r²SCAN predicts that Ag3CrS4 (I-42m) has a bulk modulus of 62 GPa.